Simulation summary

La₂NiRuO₆ [No. 14] (start: r²SCAN) was studied in G0W0@r2SCAN, where its exchange splitting of the conduction band minimum from G0W0 on top of r2SCAN equals 1.02 eV and its valence band edge spin splitting (G0W0 on r2SCAN) equals 0.54 eV.